formula & space group & theory & result \\
\hline
rhombohedral LaAuO$_{2}$ & R$\bar{3}$m & r2SCAN & unit cell volume (hexagonal axes, Z = 3) 232.6 Å³ \\
SrBiSe2F & P4/nmm & optB86b-vdW & unit-cell volume (Z = 2) 251.8 Å³; volume per atom 25.18 Å³ \\
rhombohedral Ta$_{7}$Pt$_{6}$ & R$\bar{3}$m & HSE06 & volume of the conventional unit cell (hexagonal axes) 649.0 Å³; number of formula units Z 3 \\
inverse spinel CuFe2O4 & Imma & revPBE & unit cell volume 307.2 Å³; number of formula units Z 4; volume per atom 10.97 Å³ \\